Calculated properties

[DFT-r2SCAN] La3Ir4Si4 in Immm: average interband dielectric loss factor ε″ over the 800–2500 nm band = 34
[DFT-r2SCAN] Ba2Ge3 in Imm2: average interband dielectric loss factor ε″ over the 800–2500 nm band = 6.8